formula; symmetry; functional; remark; result
FeN2Pr; Cmcm, No. 63; r²SCAN; -; unit cell volume (16 atoms) 214.4 Å³
La2RuSi; R3m, No. 160; GGA-PBEsol; -; "unit cell volume (hexagonal axes, 12 atoms) 340.3 Å³; volume per atom 28.36 Å³"
Bi3S2Sb3Te7; P1, No. 1; rVV10; -; "unit cell volume (15 atoms) 497.3 Å³; volume per atom 33.15 Å³"
CuLaTe2; P-421m, No. 113; HSE; -; "unit cell volume (Z = 2) 261.0 Å³; volume per atom 32.63 Å³"
AgGa2Pd; Pmc21, No. 26; r²SCAN; -; "unit cell volume 132.3 Å³; number of formula units Z 2; volume per atom 16.54 Å³"
InO6Sr2Ta; C2/m, No. 12; r²SCAN; -; unit cell volume (20 atoms) 270.3 Å³
KNaS; Pnma, No. 62; r²SCAN; -; unit cell volume (12 atoms) 412.1 Å³
H2NiO4Pt; Fdd2, No. 43; r²SCAN; -; "unit cell volume (64 atoms) 526.1 Å³; volume per atom 8.220 Å³"
AuFe4Ti; F-43m, No. 216; r²SCAN; doubtful; unit cell volume (Z = 4) 322.2 Å³
Ca2SeTe; P63/mmc, No. 194; r²SCAN; -; "unit cell volume 234.4 Å³; number of formula units Z 2"
ZnCdOS; Cc; r²SCAN+D3(BJ); -; "unit cell volume (16 atoms) 276.3 Å³; volume per atom 17.27 Å³"
Cu3GaIn8Se14; P1, No. 1; r²SCAN; -; unit cell volume (Z = 1) 717.1 Å³
Nb2S5SeW; Cm, No. 8; r²SCAN+D3(BJ); -; "unit cell volume 347.6 Å³; number of formula units Z 2; volume per atom 19.31 Å³"
CaF4Fe; I4/mcm, No. 140; GGA-PBEsol; -; unit cell volume (24 atoms) 301.7 Å³
LaNiSb; P63/mmc, No. 194; HSE; -; "unit cell volume 141.2 Å³; number of formula units Z 2; volume per atom 23.54 Å³"
LiScF4; R-3m; PET-OMat-S (machine-learned potential); -; "unit cell volume (hexagonal axes) 207.4 Å³; number of atoms in the cell 18"